## KCrH3 (P63/mmc)
DFT-r2SCAN results
enthalpy of formation: -0.1 eV per atom

## orthorhombic LaPb2F7 (No. 44)
DFT-HSE06 results
magnetization M: 0.0 μ_B/atom